Calculated properties

SevenNet-l3i5 (machine-learned potential) run on Cs2CaSnO4 (space group P2/m, no. 10) finished: volume of the conventional unit cell = 144.6 Å³, number of formula units Z = 1, volume per atom = 18.07 Å³